With r2SCAN+rVV10, we obtain for KMnSb (space group P4/nmm, #129) a unit cell volume (Z = 2) of 173.6 Å³. With DFT (r2SCAN), we obtain for Mn12Rh4N (space group P2/m) a unit cell volume of 231.4 Å³ and a number of formula units Z of 1. Calculations on BaGe5 (space group P6/mmm) with hybrid DFT (HSE06) yield a unit cell volume (6 atoms) of 136.1 Å³. With DFT (r2SCAN), we obtain for MgPtZn (space group Amm2, #38) a unit cell volume (12 atoms) of 182.6 Å³.